Calculated properties

| Formula | Space group | Case | Theory | Remark | Surface energy γ [J m-2] |
|---|---|---|---|---|---|
| (110) Mn₂Ti₇ surface | C2/m, monoclinic | t_film = 11.5 Å | r2SCAN-L | doubtful: it includes the strain energy of another functional's geometry | 2.20 |
| (201) Li₅PS surface | P4/mmm, tetragonal | - | r²SCAN | - | 0.62 |
| (001) Cr₂FeS₄ surface | C2/m, monoclinic | t_film = 5.1 Å | CHGNet 0.3.0 (machine-learned potential) | - | 1.22 |
| (101̄1) O₆Ru₂Y surface | P3̄1m, trigonal | - | r²SCAN | - | 1.13 |